DFT results

According to DFT (r2SCAN), Sr3W2O9 (space group C2/c) has an elastic stiffness constant C11 of 229 GPa, an elastic stiffness constant C12 of 64.3 GPa, an elastic stiffness constant C13 of 63.9 GPa, an elastic stiffness constant C22 of 179 GPa, an elastic stiffness constant C23 of 54.1 GPa and an elastic stiffness constant C33 of 192 GPa.

At the r²SCAN+rVV10 level, tetragonal HfO2 (100) grown on Bi2Se3O10 (100) shows a work of separation of 1.09 J/m2, a shortest film–substrate distance of 1.71 Å and an interface dipole barrier of -1.61 eV.

At the DFT (r2SCAN) level, Er3BeCrS7 (space group P63) (remark: 4f levels left out) shows an energy above the ground-state hull of 55 meV/atom, a calculated density of 5.59 g/cm^3 and a total moment (4f moments not included) of 0.00 μB per formula unit.

According to r²SCAN+rVV10 with HSE06 band edges, an Ag2BaSnSe4 (010)/RbNdS2 (0001) stack (remark: 4f levels left out) has a valence band step from RbNdS2 to Ag2BaSnSe4 of -0.61 eV and a conduction band step from RbNdS2 to Ag2BaSnSe4 of -2.82 eV.

At the DFT (r2SCAN) level, orthorhombic DyNiSn (space group No. 62) (remark: 4f levels left out) shows a theoretical bandgap energy of 0.00 eV.

At the DFT (r2SCAN) level, tetragonal TiFeCo2Ir2Ga2 (space group No. 115) shows an interband contribution to ε2 at 0.5 eV of 18, an interband contribution to ε2 at 0.75 eV of 9.3, an interband contribution to ε2 at 1 eV of 13, an interband contribution to ε2 at 1.25 eV of 15, an interband contribution to ε2 at 1.5 eV of 20 and an interband contribution to ε2 at 2 eV of 26.

According to r²SCANh, rock-salt SrSe (space group Fm-3m) has a unit-cell parameter a of 6.268 Å. When it is measured, a = 6.23 Å (cF8).

According to hybrid DFT (HSE06), a gallium–gallium defect pair (Ga_{Ge}–Ga_{Ge}) in diamond-cubic Ge (remark: shallow levels aren't counted) has a most positive stable charge state of 0 e.